Computed values

| Compound | Symmetry | Method | Result |
|---|---|---|---|
| ScTiPd4Al2 | P4/mmm | BLYP | unit cell volume (8 atoms) 132.0 Å³ |
| Li3Nb6O11 | P-3m1 | r2SCAN | unit cell volume 232.8 Å³; number of formula units Z 1 |
| 4H-NbSe2 | P-6m2 | r2SCAN+D3(BJ) | conventional cell volume 262.4 Å³; number of formula units Z 4; volume per atom 21.86 Å³ |
| Ru2CoNiAl4 | P4mm | HISS+SOC | cell volume 97.89 Å³; number of atoms in the cell 8 |
| CoRu2Al2 | Imm2 | r2SCAN | cell volume 130.5 Å³; number of formula units Z 2 |
| Nb2VW9 | Immm | r2SCAN+SOC | conventional cell volume (Z = 2) 383.3 Å³ |
| Sn2GeO4 | I4/mcm | r2SCAN+rVV10 | unit cell volume 419.4 Å³; number of formula units Z 4 |
| TaSTe | F-43m | PET-OMat-S (machine-learned potential) | unit cell volume 1193 Å³; number of formula units Z 16 |
| Sr2PtInGaAs3 | P3m1 | r2SCAN | unit-cell volume (8 atoms) 205.4 Å³ |
| Y2AlIrW2O12 | P21 | r2SCAN | unit cell volume 411.1 Å³; number of formula units Z 2 |
| Pt2NiSi3 | R3m | r2SCAN | unit cell volume (hexagonal axes, Z = 3) 276.3 Å³; volume per atom 15.35 Å³ |
| NaLiCoSnO4 | P2/m | PBEsol | unit cell volume 86.02 Å³; number of atoms in the cell 8 |
| CaErGa | Pnma | r2SCAN | conventional cell volume (12 atoms) 322.3 Å³ |
| Pb5ZnSTe5 | P3m1 | r2SCAN+rVV10 | unit cell volume (12 atoms) 472.7 Å³ |
| Zn6SSeTe4 | P3m1 | r2SCAN+D3(BJ)-ATM | unit cell volume (12 atoms) 308.4 Å³ |
| RbScS2 | R3m | PET-OMAD-S (machine-learned potential) | cell volume (hexagonal axes) 282.8 Å³; number of atoms in the cell 12 |
| CsRh2Si2 | I4/mmm | r2SCAN | cell volume V 243.6 Å³; number of formula units Z 2 |
| Ta4CuPt3Al8 | Immm | PBE | cell volume 505.3 Å³; number of formula units Z 2 |
| Zr4NiZn3 | P4/mmm | r2SCAN | cell volume (8 atoms) 143.0 Å³; volume per atom 17.88 Å³ |
| WNbS2Se2 | P3m1 | PBE+D3(BJ) | unit-cell volume (6 atoms) 115.6 Å³ |
| cadmium selenide | P42/mnm | GAM | volume of the conventional unit cell (8 atoms) 264.3 Å³ |
| CoH2 | Fm-3m | r2SCAN | conventional cell volume (Z = 4) 66.72 Å³; volume per atom 5.560 Å³ |
| α-cristobalite silicon dioxide | P41212 | Vashishta (force field) | volume of the conventional unit cell (Z = 4) 162.4 Å³ |
| MgHgPb2P4 | I-4 | r2SCAN | unit cell volume 427.2 Å³; number of formula units Z 2 |